Calculated properties

According to PET-OMAD-S (machine-learned potential), triclinic AgAlSiTeSe3 (P1, No. 1) has a unit-cell volume (7 atoms) of 176.8 Å³ and a volume per atom of 25.25 Å³. At the r²SCAN level, tetragonal NaPtGe3 (I4mm, No. 107) shows a unit-cell volume (Z = 2) of 198.3 Å³ and a volume per atom of 19.83 Å³. At the SCAN level, hexagonal Sc3IrGa2Al3 (P-62m, No. 189) shows a unit-cell volume of 156.6 Å³ and a number of atoms in the cell of 9. At the PET-OMat-S (machine-learned potential) level, trigonal Co3Zn2Ga (P-3m1, No. 164) shows a unit-cell volume of 71.38 Å³, a number of atoms in the cell of 6 and a volume per atom of 11.90 Å³. According to PET-MAD-S 1.6 (machine-learned potential), Ti3Sn (Pm-3m) has a unit-cell volume of 71.91 Å³ and a number of atoms in the cell of 4. According to r²SCAN, trigonal Ti10Ga6N (P-31m, No. 162) has a unit-cell volume of 261.3 Å³ and a number of atoms in the cell of 17. According to r2SCAN+rVV10, Cs2RbKBr4 (P2/m) has a unit-cell volume of 336.6 Å³, a number of formula units Z of 1 and a volume per atom of 42.08 Å³. At the MACE-MPA-0+D3(BJ) (machine-learned potential) level, orthorhombic SnSiO4 (Cmmm, No. 65) shows a unit-cell volume of 120.6 Å³ and a number of formula units Z of 2. According to r²SCAN, monoclinic AcSI (P21/c, No. 14) has a unit-cell volume (Z = 4) of 421.6 Å³ and a volume per atom of 35.13 Å³. At the r2SCAN+rVV10 level, monoclinic Tl3ErBr6 (C2, No. 5) shows a unit-cell volume of 751.8 Å³ and a number of atoms in the cell of 20. At the GFN1-xTB (tight binding) level, tetragonal Si2GeSn (P-4m2, No. 115) shows a unit-cell volume of 99.77 Å³, a number of formula units Z of 1 and a volume per atom of 24.94 Å³. At the HSEsol level, beta-lithium gallium oxide shows a unit-cell volume (Z = 4) of 168.2 Å³. At the r2SCAN+rVV10 level, orthorhombic Ca2SnGeTe4 (Imma, No. 74) shows a unit-cell volume of 986.2 Å³ and a number of formula units Z of 4. At the MACE-MPA-0 (machine-learned potential) level, GeSi2N4 (Pm) shows a unit-cell volume (14 atoms) of 157.4 Å³. At the HISS level, monoclinic CaRu2Ga5 (C2/m, No. 12) shows a unit-cell volume (Z = 2) of 273.8 Å³ and a volume per atom of 17.11 Å³. At the r2SCAN+rVV10 level, hexagonal Ra2Ca2Bi2O (P63/mmc, No. 194) shows a unit-cell volume (14 atoms) of 497.4 Å³. According to r2SCAN+rVV10, rhombohedral Mg3Ru2In2 (R-3m, No. 166) has a unit-cell volume (hexagonal axes, 21 atoms) of 374.0 Å³. At the GGA-PBEsol level, Sr2PtCd3Ga4 (P-4m2) shows a unit-cell volume (10 atoms) of 221.8 Å³ and a volume per atom of 22.18 Å³. At the r²SCAN level, tetragonal Co4Al3Si (P4/mmm, No. 123) shows a unit-cell volume of 88.54 Å³, a number of formula units Z of 1 and a volume per atom of 11.07 Å³. According to r²SCAN, triclinic K2AgAcF8 (P-1, No. 2) has a unit-cell volume of 209.2 Å³ and a number of atoms in the cell of 12. At the HSE level, Mg5S3SeTe (Imm2) shows a unit-cell volume of 507.2 Å³ and a number of formula units Z of 2. At the r²SCAN level, orthorhombic Pd3ScO6 (Cmmm, No. 65) shows a unit-cell volume of 227.6 Å³ and a number of atoms in the cell of 20. According to DFT-LDA, CO2 (P42/mnm) has a unit-cell volume of 48.28 Å³ and a number of formula units Z of 2. At the GGA-PBEsol level, tetragonal BaMn2PAs (I4mm, No. 107) shows a unit-cell volume of 185.4 Å³, a number of atoms in the cell of 10 and a volume per atom of 18.54 Å³.